Simulation summary

BaSb2F12 (P-1); r2SCAN+rVV10; Ba phonon band center 94 cm-1; Sb phonon band center 245 cm-1; F phonon band center 323 cm-1
cubic MgIrPtIn (F-43m); r2SCAN meta-GGA; iridium 5d density of states at the Fermi energy per eV per iridium atom 0.74; platinum 5d density of states at the Fermi energy per eV per platinum atom 0.48; indium 5s density of states at the Fermi energy per eV per indium atom 0.035; indium 5p density of states at the Fermi energy per eV per indium atom 0.30
monoclinic WO2 (010) surface (P2_1); r2SCAN+U (remark: may be polar); specific surface energy 1.83 J m⁻²
orthorhombic HgAs2 (Fmmm); LAK; average volume per atom 30.6 A^3/atom
tetragonal Cu2Au6Zn (P4_2/mnm); r2SCAN meta-GGA; ε2^inter(3 eV) 8.1; ε2^inter(5 eV) 4.9
interstitial copper atom at the interface of In0.5Ga0.5P grown on (001)-oriented GaAs, 1.56×10¹⁴ cm⁻²; HSE06 hybrid DFT; bulk-to-interface segregation energy ΔE_seg (GaAs bulk reference) -0.08 eV; bulk-to-interface segregation energy ΔE_seg (In0.5Ga0.5P bulk reference) 0.07 eV; partition energy in In0.5Ga0.5P relative to GaAs -0.16 eV
cubic Ba2PuOsO6 (Fm-3m); r2SCAN meta-GGA; Os–O nearest-neighbor distance 1.98 Å; Pu–O nearest-neighbor distance 2.25 Å; Ba–O nearest-neighbor distance 2.99 Å
trigonal WMo2Se6 (P3m1); r2SCAN+SOC (remark: The undoped crystal's own electrons and holes change the coefficient by 10 μV/K or more up to 10¹⁸ per cm³ at 900 K, and the second set's often at heavier doping and lower temperature too. Those values hang on the gap, and on giving electrons and holes the same relaxation time. r2SCAN usually makes a gap too narrow. HSE06 gives these bands a gap of 1.30 eV); undoped Seebeck coefficient at 600 K -35 uV/K; undoped Seebeck coefficient at 900 K -14 uV/K
tetragonal Hf2Ni2Ga (P4/mbm); r2SCAN meta-GGA; reflectance at 450 nm 49 %; reflectance at 550 nm 51 %; reflectance at 633 nm 54 %; reflectance at 650 nm 55 %
CaAu4P2 (Cmmm); MS-PBEl; density of states N(E) averaged over approximately EF ± 0.2 eV 0.207 states/eV per atom
tetragonal Ag2CuTaTe4 (P-42m); HSE06+SOC; intrinsic Seebeck coefficient at 900 K with DOS scattering 799 uV/K
orthorhombic BaAgScTe3 (Cmcm), temperature: 300; r2SCAN meta-GGA; κL,c(300 K) from DFT (r2SCAN) + phonon BTE 0.86 W/(m·K)
orthorhombic YCo2SiC (Cmcm); r2SCAN meta-GGA; ΔEf -0.56 eV per atom
trigonal Ti5Si2N8 (P-3m1); r2SCAN meta-GGA; average volume per atom 9.9 A^3/atom
hexagonal FeIn2Si (P6_3/mmc); HSE06 hybrid DFT (remark: doubtful: it relaxed to a cell whose proportions differ from the given one's by over 8%); total magnetic moment per atom 0.70 Bohr magnetons per atom
triclinic Te3SeO8 (P-1), N incorporated on the O sublattice (N_O), most favourable growth environment for this defect, position 2i, (x, y, z) = (0.24, 0.97, 0.43); r2SCAN+rVV10 with HSE06 band edges; charge-state +3 formation energy (EF at the VB maximum) 0.58 eV; charge-state +2 formation energy (EF at the VB maximum) 1.59 eV; charge-state 0 formation energy (EF at the VB maximum) 3.97 eV; charge-state -1 formation energy (EF at the VB maximum) 4.83 eV